{"compound": "YPd4Sn", "space_group": "C2/m", "method": "DFT-r2SCAN", "Bader volume averaged over Y sites [Å^3]": 13.7, "Bader volume averaged over Pd sites [Å^3]": 18.7, "Bader volume averaged over Sn sites [Å^3]": 17.6}
{"compound": "tetragonal InZn2Rh", "space_group": "#139", "method": "DFT-r2SCAN", "Bader volume averaged over Rh sites [Å^3]": 18.7, "Bader volume averaged over Zn sites [Å^3]": 13.5, "Bader volume averaged over In sites [Å^3]": 15.9}
{"compound": "hexagonal NbMg2B6", "space_group": "#191", "method": "DFT-r2SCAN", "Bader volume averaged over Mg sites [Å^3]": 4.7, "Bader volume averaged over Nb sites [Å^3]": 12.5, "Bader volume averaged over B sites [Å^3]": 10.3}
{"compound": "triclinic C15H19AuClN3O", "space_group": "#2", "method": "r²SCAN+rVV10", "Bader volume averaged over N sites [Å^3]": 11.2, "Bader volume averaged over H sites [Å^3]": 6.2, "Bader volume averaged over Au sites [Å^3]": 29.7, "Bader volume averaged over C sites [Å^3]": 9.0, "Bader volume averaged over O sites [Å^3]": 15.7, "Bader volume averaged over Cl sites [Å^3]": 32.5}
{"compound": "triclinic C18H22CuN4O6", "space_group": "#2", "method": "r²SCAN+rVV10", "Bader volume averaged over N sites [Å^3]": 13.4, "Bader volume averaged over H sites [Å^3]": 5.8, "Bader volume averaged over Cu sites [Å^3]": 12.0, "Bader volume averaged over C sites [Å^3]": 9.0, "Bader volume averaged over O sites [Å^3]": 17.2}
{"compound": "monoclinic Bi2In2Au3", "space_group": "#12", "method": "r²SCAN+rVV10", "Bader volume averaged over Au sites [Å^3]": 23.9, "Bader volume averaged over In sites [Å^3]": 22.4, "Bader volume averaged over Bi sites [Å^3]": 27.9}
{"compound": "monoclinic Zr2NpNa3S6", "space_group": "#12", "method": "DFT-r2SCAN", "Bader volume averaged over Na sites [Å^3]": 9.0, "Bader volume averaged over Np sites [Å^3]": 20.4, "Bader volume averaged over Zr sites [Å^3]": 13.7, "Bader volume averaged over S sites [Å^3]": 29.7}
{"compound": "Ba2GeS3F2", "space_group": "Pnma", "method": "DFT-r2SCAN", "Bader volume averaged over Ba sites [Å^3]": 24.5, "Bader volume averaged over Ge sites [Å^3]": 13.2, "Bader volume averaged over S sites [Å^3]": 30.8, "Bader volume averaged over F sites [Å^3]": 14.9}
{"compound": "orthorhombic AgCa2", "space_group": "#62", "method": "DFT-r2SCAN", "Bader volume averaged over Ca sites [Å^3]": 27.6, "Bader volume averaged over Ag sites [Å^3]": 44.2}
{"compound": "monoclinic C14H15BrO", "space_group": "#4", "method": "r²SCAN+rVV10", "Bader volume averaged over C sites [Å^3]": 9.9, "Bader volume averaged over H sites [Å^3]": 6.6, "Bader volume averaged over O sites [Å^3]": 17.0, "Bader volume averaged over Br sites [Å^3]": 35.2}
{"compound": "triclinic C14H10IN3O2", "space_group": "#2", "method": "r²SCAN+rVV10", "Bader volume averaged over C sites [Å^3]": 10.1, "Bader volume averaged over H sites [Å^3]": 6.2, "Bader volume averaged over O sites [Å^3]": 17.5, "Bader volume averaged over N sites [Å^3]": 12.5, "Bader volume averaged over I sites [Å^3]": 44.1}
{"compound": "monoclinic Bi6Au3Pt", "space_group": "#14", "method": "r²SCAN+rVV10", "Bader volume averaged over Pt sites [Å^3]": 24.2, "Bader volume averaged over Au sites [Å^3]": 24.0, "Bader volume averaged over Bi sites [Å^3]": 27.3}